formula	space group	case	theory	remark	result	experimental value
Hf6C3N5	P-3m1	-	r2SCAN meta-GGA	-	net magnetization 0.00 Bohr magnetons per atom	-
Pd2LiNa2	I4/mmm	-	r2SCAN meta-GGA	-	net magnetization 0.00 Bohr magnetons per atom	-
Ni4ZrGe2	P42/mnm	(301) slab, NM calculation	r2SCAN meta-GGA	-	surface formation energy 2.00 J m-2	-
AgTmSe2	P212121	-	r2SCAN meta-GGA	-	calculated density 7.48 g cm⁻³; energy relative to competing phases 5 meV/atom	density 7.35 g/cm³ (orthorhombic, AgErSe2 type, X-ray density)
MoBr3	P63/mcm	-	r²SCAN+U+rVV10	-	net magnetization 0.00 Bohr magnetons per atom	-
In3Al2N2P3	R3m	-	PET-OMAD-S (machine-learned potential)	-	softest optical mode frequency at q = 0 (negative if unstable) 35.70 cm^-1	-
Bi2Pb2Ba	I4/mmm	-	r²SCAN+rVV10	-	ω_p (E ∥ a) 3.56 eV; plasma frequency along the b axis 3.56 eV; plasma frequency for light polarized along c 5.01 eV; ħω_p (largest principal component) 5.01 eV	-
Cs2S3	Cmc21	electrons	HSE06 + SOC	-	thermoelectric power at 600 K and a carrier density of 1e+18 cm⁻³ -570 μV/K; thermoelectric power at 600 K and a carrier density of 1e+19 cm⁻³ -373 μV/K; thermoelectric power at 600 K and a carrier density of 1e+20 cm⁻³ -186 μV/K; thermoelectric power at 600 K and a carrier density of 1e+21 cm⁻³ -53 μV/K	-
PdLaKO3	C2/m	-	r²SCAN + SOC	The undoped crystal's own electrons and holes change the coefficient by 10 μV/K or more up to 10¹⁹ per cm³ at 600 K and up to 10²⁰ at 900 K, and the second set's often at heavier doping and lower temperature too. Those values, of which some even have their sign reversed, hang on the gap, and on giving electrons and holes the same relaxation time. r2SCAN usually makes a gap too narrow. HSE06 gives these bands a gap of 2.19 eV	undoped electrical conductivity over relaxation time at 600 K 0.032 ×10¹⁸ per Ω m s; undoped electrical conductivity over relaxation time at 900 K 0.47 ×10¹⁸ per Ω m s	-
BiTi3	P21/m	-	r2SCAN meta-GGA	-	elastic stiffness constant C46 -12.0 GPa	-
ordered Mg0.5Cd0.5Te	R3m	p-type conduction	r²SCAN + SOC	-	highest power factor normalised by the relaxation time at 300 K 6.7 ×10¹⁰ W/(m K² s); highest power factor normalised by the relaxation time at 600 K 18 ×10¹⁰ W/(m K² s); highest power factor normalised by the relaxation time at 900 K 31 ×10¹⁰ W/(m K² s)	-
Ir2TiZrSr	I-4m2	-	r2SCAN meta-GGA	-	D(E_F) 0.81 per eV per atom	-
CaLaFe2O6	Pmn21	-	r²SCAN+U	-	calculated VBM–CBM gap 0.00 eV	-
cubic InAs(111)A with a 3C-Ag(111) overlayer	-	-	r²SCAN+rVV10	this method failed a lab check: work of separation	work per unit area to separate the interface into two free surfaces 1.05 J m-2	-
ZnKAs	P63/mmc	-	r²SCAN+rVV10	-	elastic stiffness constant C11 115 GPa; elastic stiffness constant C12 32.1 GPa; elastic stiffness constant C13 11.0 GPa; elastic stiffness constant C33 45.5 GPa; elastic stiffness constant C44 18.2 GPa	-
Zn3Cs2S4	Ibam	-	r²SCAN + SOC	-	split-off energy Δ_so 0.093 eV; VB spin splitting 0.00 meV; valence-band linear Rashba/Dresselhaus spin-splitting coefficient 0.00 eV Å; CB spin splitting 0.00 meV; spin-splitting parameter α of the conduction band 0.00 eV Å	-